{"formula": "monoclinic Mg(NO3)2·6H2O", "sg": "P2_1/c", "xc": "r²SCAN+rVV10", "energy above hull [meV/atom]": 0.0, "cohesive energy [eV/atom]": 3.79, "density [g/cm³]": 1.77, "measured": "density = 1.63 g/cm³"}
{"formula": "monoclinic CoRuF5", "sg": "C2/c", "xc": "r²SCAN+U", "energy above hull [meV/atom]": 75, "density [g/cm³]": 4.65}